Calculated properties

In3NPAs in Cm / r2SCAN meta-GGA / lattice constant a: 13.34 Å / lattice constant b: 3.995 Å / lattice constant c: 5.618 Å / density: 5.678 g/cm³ / mean distance to the nearest neighbour: 2.321 Å / mean distance from As to its 4 nearest neighbours: 2.615 Å
FeRh2S4 in P-1, #2, uniaxial strain ε = -1% along [001] / DFT (PBEsol) / lattice constant a: 3.439 Å / lattice constant b: 5.962 Å / lattice constant c: 5.938 Å / density: 6.358 g/cm³ / mean distance to the nearest neighbour: 2.282 Å / shortest distance from S to its first shell of neighbours: 2.267 Å
ScZr4 in I4/m, #87 / r2SCAN meta-GGA / lattice constant a: 7.198 Å / lattice constant c: 4.518 Å / density: 5.816 g/cm³ / mean distance to the nearest neighbour: 3.206 Å / mean distance from Zr to its 12 nearest neighbours: 3.211 Å
InGa2N3 in Imm2, +2% biaxial strain in the (100) plane / DFT (PBEsol) / lattice constant a: 3.239 Å / lattice constant b: 10.08 Å / lattice constant c: 4.762 Å / density: 6.330 g/cm³ / mean distance to the nearest neighbour: 2.002 Å / shortest distance from In to its first shell of neighbours: 2.142 Å
Ge3P4 in P-43m, #215, point defect B_Ge, 1 out of 24 / r2SCAN meta-GGA / lattice constant a: 5.195 Å / mean distance from the doped site to its 4 nearest neighbours: 2.037 Å / change in volume per atom: -1.868 %
CoSb2O6 (cobalt antimonate) in P42/mnm, #136 / RPBE / lattice constant a: 4.776 Å / lattice constant c: 9.512 Å [lab value: a = 4.64, c = 9.25 Å (trirutile)]
SrAg4Zn in P3m1, #156, point defect Ca_Sr, 1 out of 9 / r2SCAN meta-GGA / lattice constant a: 5.734 Å / lattice constant c: 4.418 Å / mean distance from the doped site to its 18 nearest neighbours: 3.487 Å / change in volume per atom: -0.457 %
NbWIrO9 in P3, #143, point defect N_O (next to 1 Ir and 1 W), 1 out of 27 / r2SCAN meta-GGA / lattice constant a: 5.396 Å / lattice constant c: 6.653 Å / mean distance from the doped site to its 2 nearest neighbours: 1.968 Å / change in volume per atom: 1.108 %